First-principles data

Task: estimate the DFT-r2SCAN result for Pt4GeSi (P4/mmm) (remark: metallic, and in good metals electrons carry most of the heat).
Answer: bulk modulus divided by modulus of rigidity 3.14, longitudinal sound velocity 4.43 km s⁻¹, shear-wave speed c_s 2.09 km s⁻¹, average speed of sound 2.36 km s⁻¹, T_Debye 278 K and glass limit of κ_lat 0.75 W/(m·K)

Task: estimate the DFT-r2SCAN result for Al3Au2NiZr2Hf (Amm2) (remark: metallic, and in good metals electrons carry most of the heat).
Answer: bulk modulus divided by modulus of rigidity 2.08, longitudinal sound velocity 5.10 km s⁻¹, shear-wave speed c_s 2.76 km s⁻¹, average speed of sound 3.08 km s⁻¹, T_Debye 353 K and glass limit of κ_lat 0.88 W/(m·K)

Task: estimate the DFT-r2SCAN result for Sc3CoRu2 intermetallic (P4/mmm) (remark: metallic, and in good metals electrons carry most of the heat).
Answer: bulk modulus divided by modulus of rigidity 2.22, longitudinal sound velocity 5.53 km s⁻¹, shear-wave speed c_s 2.93 km s⁻¹, average speed of sound 3.28 km s⁻¹, T_Debye 387 K and glass limit of κ_lat 1.0 W/(m·K)

Q: What does r²SCAN+rVV10 give for triclinic NbS3?
A: The bulk modulus divided by modulus of rigidity is 1.66, the longitudinal sound velocity is 4.54 km s⁻¹, the shear-wave speed c_s is 2.62 km s⁻¹, the average speed of sound is 2.91 km s⁻¹, the T_Debye is 324 K and the glass limit of κ_lat is 0.76 W/(m·K).

Q: What does DFT-r2SCAN give for strontium gallium sulfide (Sr3Ga2S6) (C2/c)?
A: The bulk modulus divided by modulus of rigidity is 1.86, the longitudinal sound velocity is 4.33 km s⁻¹, the shear-wave speed c_s is 2.42 km s⁻¹, the average speed of sound is 2.70 km s⁻¹, the T_Debye is 275 K and the glass limit of κ_lat is 0.60 W/(m·K).

Task: estimate the r²SCAN+rVV10 result for Ba2AuBi3 intermetallic (Pmm2) (remark: metallic, and in good metals electrons carry most of the heat).
Answer: bulk modulus divided by modulus of rigidity 3.60, longitudinal sound velocity 2.47 km s⁻¹, shear-wave speed c_s 1.11 km s⁻¹, average speed of sound 1.25 km s⁻¹, T_Debye 113 K and glass limit of κ_lat 0.24 W/(m·K)

Task: estimate the DFT-r2SCAN result for Cr4GeSe8 (F-43m) (remark: metallic, and in good metals electrons carry most of the heat).
Answer: bulk modulus divided by modulus of rigidity 1.96, longitudinal sound velocity 4.15 km s⁻¹, shear-wave speed c_s 2.29 km s⁻¹, average speed of sound 2.55 km s⁻¹, T_Debye 270 K and glass limit of κ_lat 0.61 W/(m·K)

Q: What does r²SCAN+rVV10 give for vanadium molybdenum oxide (V2Mo2O11) (R-3m)?
A: The bulk modulus divided by modulus of rigidity is 2.09, the longitudinal sound velocity is 5.36 km s⁻¹, the shear-wave speed c_s is 2.89 km s⁻¹, the average speed of sound is 3.23 km s⁻¹, the T_Debye is 402 K and the glass limit of κ_lat is 1.1 W/(m·K).

Q: What does DFT-r2SCAN give for YCuAu intermetallic (Cmcm) (remark: metallic, and in good metals electrons carry most of the heat)?
A: The bulk modulus divided by modulus of rigidity is 2.75, the longitudinal sound velocity is 3.73 km s⁻¹, the shear-wave speed c_s is 1.85 km s⁻¹, the average speed of sound is 2.07 km s⁻¹, the T_Debye is 229 K and the glass limit of κ_lat is 0.57 W/(m·K).

Q: What does DFT-r2SCAN give for Al2Ca4Si2O11 (C2)?
A: The bulk modulus divided by modulus of rigidity is 1.73, the longitudinal sound velocity is 8.66 km s⁻¹, the shear-wave speed c_s is 4.95 km s⁻¹, the average speed of sound is 5.50 km s⁻¹, the T_Debye is 742 K and the glass limit of κ_lat is 2.1 W/(m·K).

Q: What does DFT-r2SCAN give for Sc3Pd2PtIn3 intermetallic (P-62m) (remark: metallic, and in good metals electrons carry most of the heat)?
A: The bulk modulus divided by modulus of rigidity is 3.41, the longitudinal sound velocity is 4.25 km s⁻¹, the shear-wave speed c_s is 1.95 km s⁻¹, the average speed of sound is 2.20 km s⁻¹, the T_Debye is 243 K and the glass limit of κ_lat is 0.63 W/(m·K).

Q: What does DFT-r2SCAN give for strontium magnesium gold silicide (Sr2MgAu4Si3) (P-4m2) (remark: metallic, and in good metals electrons carry most of the heat)?
A: The bulk modulus divided by modulus of rigidity is 2.38, the longitudinal sound velocity is 3.95 km s⁻¹, the shear-wave speed c_s is 2.05 km s⁻¹, the average speed of sound is 2.30 km s⁻¹, the T_Debye is 250 K and the glass limit of κ_lat is 0.60 W/(m·K).

Q: What does DFT-r2SCAN give for YIr6Si4 (P-6m2) (remark: metallic, and in good metals electrons carry most of the heat)?
A: The bulk modulus divided by modulus of rigidity is 2.24, the longitudinal sound velocity is 5.45 km s⁻¹, the shear-wave speed c_s is 2.89 km s⁻¹, the average speed of sound is 3.23 km s⁻¹, the T_Debye is 392 K and the glass limit of κ_lat is 1.0 W/(m·K).

Q: What does DFT-r2SCAN give for TaNiPt2 (Pmmn) (remark: metallic, and in good metals electrons carry most of the heat)?
A: The bulk modulus divided by modulus of rigidity is 2.72, the longitudinal sound velocity is 4.73 km s⁻¹, the shear-wave speed c_s is 2.35 km s⁻¹, the average speed of sound is 2.64 km s⁻¹, the T_Debye is 322 K and the glass limit of κ_lat is 0.88 W/(m·K).

Task: estimate the DFT-r2SCAN result for Zr2CoRhBi2 intermetallic (Pm).
Answer: bulk modulus divided by modulus of rigidity 2.13, longitudinal sound velocity 4.60 km s⁻¹, shear-wave speed c_s 2.47 km s⁻¹, average speed of sound 2.76 km s⁻¹, T_Debye 299 K and glass limit of κ_lat 0.70 W/(m·K)

Q: What does DFT-r2SCAN give for Ag4AuSn intermetallic (Amm2) (remark: metallic, and in good metals electrons carry most of the heat)?
A: The bulk modulus divided by modulus of rigidity is 4.34, the longitudinal sound velocity is 3.34 km s⁻¹, the shear-wave speed c_s is 1.40 km s⁻¹, the average speed of sound is 1.59 km s⁻¹, the T_Debye is 179 K and the glass limit of κ_lat is 0.49 W/(m·K).

Q: What does DFT-r2SCAN give for BaSr3Ag intermetallic (Pm-3m) (remark: metallic, and in good metals electrons carry most of the heat)?
A: The bulk modulus divided by modulus of rigidity is 1.77, the longitudinal sound velocity is 2.90 km s⁻¹, the shear-wave speed c_s is 1.65 km s⁻¹, the average speed of sound is 1.83 km s⁻¹, the T_Debye is 147 K and the glass limit of κ_lat is 0.25 W/(m·K).

Task: estimate the DFT-r2SCAN result for Ba2Mg6Sn3 intermetallic (P-62m) (remark: metallic, and in good metals electrons carry most of the heat).
Answer: bulk modulus divided by modulus of rigidity 1.37, longitudinal sound velocity 4.29 km s⁻¹, shear-wave speed c_s 2.61 km s⁻¹, average speed of sound 2.88 km s⁻¹, T_Debye 277 K and glass limit of κ_lat 0.55 W/(m·K)